DFT results

When η-Ta2N3 is calculated with r²SCAN, the energy above the hull (EAH) is 55 meV per atom, the cohesive energy per atom is 7.29 eV atom⁻¹, the total DOS at the Fermi energy is 0.26 per eV per atom, the bare linear specific-heat coefficient γ_b is 3.05 mJ/(mol K²), the density is 13.49 g/cm^3 and the E_form (SOC) is -1.228 eV atom⁻¹.
We ran r²SCAN on orthorhombic VMn3Ir4 in Pmmm and found that its energy above the hull (EAH) is 12 meV per atom, its cohesive energy per atom is 5.85 eV atom⁻¹, its total DOS at the Fermi energy is 0.52 per eV per atom, its bare linear specific-heat coefficient γ_b is 9.92 mJ/(mol K²), its density is 14.95 g/cm^3 and its E_form (SOC) is -0.492 eV atom⁻¹.
When tetragonal YPt4Au8 in I4/mmm is calculated with r²SCAN, the energy above the hull (EAH) is 112 meV per atom, the cohesive energy per atom is 4.42 eV atom⁻¹, the total DOS at the Fermi energy is 0.37 per eV per atom, the bare linear specific-heat coefficient γ_b is 11.4 mJ/(mol K²), the density is 16.96 g/cm^3 and the E_form (SOC) is -0.244 eV atom⁻¹.
When monoclinic ScPtZn3 in P21/m is calculated with r²SCAN, the energy above the hull (EAH) is 36 meV per atom, the cohesive energy per atom is 3.43 eV atom⁻¹, the total DOS at the Fermi energy is 0.23 per eV per atom, the bare linear specific-heat coefficient γ_b is 2.65 mJ/(mol K²), the density is 9.13 g/cm^3 and the E_form (SOC) is -0.593 eV atom⁻¹.
We ran r²SCAN on monoclinic Zr8CO3 in C2/m and found that its energy above the hull (EAH) is 68 meV per atom, its cohesive energy per atom is 6.76 eV atom⁻¹, its total DOS at the Fermi energy is 0.59 per eV per atom, its bare linear specific-heat coefficient γ_b is 16.7 mJ/(mol K²) and its density is 6.67 g/cm^3.
We ran r²SCAN on monoclinic Nb4W2Ge3C3 in C2/c and found that its energy above the hull (EAH) is 60 meV per atom, its cohesive energy per atom is 6.71 eV atom⁻¹, its total DOS at the Fermi energy is 0.46 per eV per atom, its bare linear specific-heat coefficient γ_b is 13.1 mJ/(mol K²), its density is 9.85 g/cm^3 and its E_form (SOC) is -0.360 eV atom⁻¹.
When Ni3Sn-type La3Al is calculated with r²SCAN, the energy above the hull (EAH) is 0.0 meV per atom, the cohesive energy per atom is 4.11 eV atom⁻¹, the total DOS at the Fermi energy is 1.15 per eV per atom, the bare linear specific-heat coefficient γ_b is 10.80 mJ/(mol K²) and the density is 5.95 g/cm^3. In the lab, it shows a density of 5.971 g/cm³ (hexagonal, X-ray density).
We ran r²SCAN on hexagonal Ce2ScB6C3 in P6/mmm and found that its energy above the hull (EAH) is 0.0 meV per atom, its cohesive energy per atom is 6.65 eV atom⁻¹, its total DOS at the Fermi energy is 0.42 per eV per atom, its bare linear specific-heat coefficient γ_b is 11.8 mJ/(mol K²) and its density is 5.35 g/cm^3.
We ran r²SCAN on trigonal VCrAlC in P-3m1 and found that its energy above the hull (EAH) is 75 meV per atom, its cohesive energy per atom is 5.19 eV atom⁻¹, its total DOS at the Fermi energy is 0.66 per eV per atom, its bare linear specific-heat coefficient γ_b is 6.24 mJ/(mol K²) and its density is 5.08 g/cm^3.
When cubic Zr2MnFe in Fm-3m is calculated with r²SCAN, the energy above the hull (EAH) is 126 meV per atom, the cohesive energy per atom is 4.83 eV atom⁻¹, the total DOS at the Fermi energy is 1.08 per eV per atom, the bare linear specific-heat coefficient γ_b is 10.24 mJ/(mol K²) and the density is 6.79 g/cm^3.
We ran r²SCAN on Y3Sc2Ge3 in P63/mcm and found that its energy above the hull (EAH) is 2 meV per atom, its cohesive energy per atom is 4.93 eV atom⁻¹, its total DOS at the Fermi energy is 0.48 per eV per atom, its bare linear specific-heat coefficient γ_b is 9.04 mJ/(mol K²) and its density is 5.19 g/cm^3.
We ran r²SCAN on orthorhombic Ti5Pd4In in Pmmm and found that its energy above the hull (EAH) is 52 meV per atom, its cohesive energy per atom is 4.69 eV atom⁻¹, its total DOS at the Fermi energy is 0.77 per eV per atom, its bare linear specific-heat coefficient γ_b is 18.3 mJ/(mol K²) and its density is 8.01 g/cm^3.
When rhombohedral Li7PtO6 in R3 is calculated with r²SCAN, the energy above the hull (EAH) is 29 meV per atom, the cohesive energy per atom is 4.10 eV atom⁻¹, the total DOS at the Fermi energy is 0.34 per eV per atom, the bare linear specific-heat coefficient γ_b is 11.3 mJ/(mol K²), the density is 4.51 g/cm^3 and the E_form (SOC) is -1.700 eV atom⁻¹.
When tetragonal SrIrPtGa2 in P4/nmm is calculated with r²SCAN, the energy above the hull (EAH) is 47 meV per atom, the cohesive energy per atom is 4.82 eV atom⁻¹, the total DOS at the Fermi energy is 0.50 per eV per atom, the bare linear specific-heat coefficient γ_b is 5.85 mJ/(mol K²), the density is 10.56 g/cm^3 and the E_form (SOC) is -0.740 eV atom⁻¹.
We ran r2SCAN+rVV10 on monoclinic AuSn3As in C2/m and found that its energy above the hull (EAH) is 66 meV per atom, its cohesive energy per atom is 3.49 eV atom⁻¹, its total DOS at the Fermi energy is 0.37 per eV per atom, its bare linear specific-heat coefficient γ_b is 4.40 mJ/(mol K²), its density is 7.53 g/cm^3 and its E_form (SOC) is -0.048 eV atom⁻¹.
When tetragonal ordered Mg0.5Zn2.5Ti2 in P4/mmm is calculated with r²SCAN, the energy above the hull (EAH) is 22 meV per atom, the cohesive energy per atom is 3.00 eV atom⁻¹, the total DOS at the Fermi energy is 0.38 per eV per atom, the bare linear specific-heat coefficient γ_b is 4.50 mJ/(mol K²) and the density is 5.76 g/cm^3.